{"formula": "TiCuAl", "sg": "Imma", "xc": "DFT (PBEsol)", "volume of the conventional unit cell [Å³]": 170.4, "number of atoms in the cell": 12, "volume per atom [Å³]": 14.20}
{"formula": "LiNbO3-type magnesium titanium trioxide", "xc": "r²SCAN+rVV10", "volume of the conventional unit cell (hexagonal axes) [Å³]": 303.6, "number of atoms in the cell": 30}
{"formula": "CaLaMg2Si2", "sg": "P4mm", "xc": "DFT (r2SCAN)", "volume of the conventional unit cell [Å³]": 142.9, "number of formula units Z": 1, "volume per atom [Å³]": 23.81}
{"formula": "V2Co9Al", "sg": "P4/mmm", "xc": "DFT (r2SCAN)", "volume of the conventional unit cell (Z = 1) [Å³]": 132.1, "volume per atom [Å³]": 11.01}
{"formula": "AlZnSn", "sg": "P63mc", "xc": "AM05", "volume of the conventional unit cell (Z = 2) [Å³]": 124.8, "volume per atom [Å³]": 20.79}
{"formula": "Ba3TiCr2O9", "sg": "P63/mmc", "xc": "PBE+U", "volume of the conventional unit cell [Å³]": 393.9, "number of formula units Z": 2}
{"formula": "TaNbIr", "sg": "Fmmm", "xc": "hybrid DFT (HSE06)", "volume of the conventional unit cell (Z = 8) [Å³]": 414.4}
{"formula": "CaMgIn2", "sg": "Fm-3m", "xc": "DFT (PBEsol)", "volume of the conventional unit cell [Å³]": 393.0, "number of atoms in the cell": 16, "volume per atom [Å³]": 24.56}
{"formula": "Fe3O2F4", "sg": "P42/mnm", "xc": "r²SCAN+U", "volume of the conventional unit cell [Å³]": 203.0, "number of formula units Z": 2, "volume per atom [Å³]": 11.28}
{"formula": "RbLaBe2F8", "sg": "R-3", "xc": "DFT (r2SCAN)", "volume of the conventional unit cell (hexagonal axes, Z = 3) [Å³]": 520.9}
{"formula": "VMoPt4", "sg": "P4/mmm", "xc": "DFT (r2SCAN)", "volume of the conventional unit cell (Z = 1) [Å³]": 89.52}
{"formula": "TiNb2N3", "sg": "P4/mmm", "xc": "DFT (r2SCAN)", "volume of the conventional unit cell (Z = 2) [Å³]": 124.4}
{"formula": "BeSnF4", "sg": "Pnma", "xc": "r²SCAN+rVV10", "volume of the conventional unit cell (24 atoms) [Å³]": 327.1}
{"formula": "TiCu2", "sg": "Cmcm", "xc": "DFT (PBEsol)", "volume of the conventional unit cell (12 atoms) [Å³]": 154.1}
{"formula": "TiHf5NiPt", "sg": "Pmm2", "xc": "SevenNet-0 (machine-learned potential)", "volume of the conventional unit cell (8 atoms) [Å³]": 148.8}
{"formula": "Pd12O6BrCl11", "sg": "P21", "xc": "DFT (r2SCAN)", "volume of the conventional unit cell [Å³]": 1204, "number of formula units Z": 2, "volume per atom [Å³]": 20.07}
{"formula": "jalpaite (Ag3CuS2)", "xc": "vdW-DF3-opt2", "volume of the conventional unit cell [Å³]": 850.6, "number of atoms in the cell": 48}
{"formula": "KAg5Se", "sg": "P4/nmm", "xc": "r²SCAN+rVV10", "volume of the conventional unit cell [Å³]": 284.2, "number of formula units Z": 2}
{"formula": "TaPt2", "sg": "I4/mmm", "xc": "DFT (PBEsol)", "volume of the conventional unit cell [Å³]": 95.53, "number of atoms in the cell": 6}
{"formula": "C14 SrMg2", "sg": "P63/mmc", "xc": "DFT (r2SCAN)", "volume of the conventional unit cell (12 atoms) [Å³]": 375.4}
{"formula": "Co4AsP3S4", "sg": "Cm", "xc": "DFT (r2SCAN)", "volume of the conventional unit cell (Z = 2) [Å³]": 329.7}
{"formula": "ScSiSe3", "sg": "P-31m", "xc": "SCAN+rVV10", "volume of the conventional unit cell (Z = 2) [Å³]": 245.4}
{"formula": "Cs3AlTi2O7", "sg": "C2/c", "xc": "DFT (r2SCAN)", "volume of the conventional unit cell (Z = 4) [Å³]": 1070}
{"formula": "ordered Hg0.5Zn0.5S", "sg": "P3m1", "xc": "DFT (PBE)", "volume of the conventional unit cell (12 atoms) [Å³]": 281.5}